Calculated properties

According to optB88-vdW, Ca2GeSiN4 in I-4 (remark: doubtful) has a direction-averaged hole mass m_h (harmonic mean) of 1.017 m_0.